First-principles data

KCuTe2 [P42/ncm] was studied in r2SCAN+rVV10, where its cell volume V (16 atoms) equals 507.4 Å³.
Tm4Mn12Ge [Im-3m] was studied in PBE, where its conventional cell volume equals 557.6 Å³ and its number of atoms in the cell equals 34.
BaAg2VS4 (barium silver vanadium sulfide) [I222] was studied in SevenNet-l3i5 (machine-learned potential), where its cell volume V equals 387.7 Å³ and its number of atoms in the cell equals 16.
Mg2NiH4 (magnesium nickel hydride) [P4_12_12] was studied in r2SCAN, where its cell volume V (28 atoms) equals 291.5 Å³.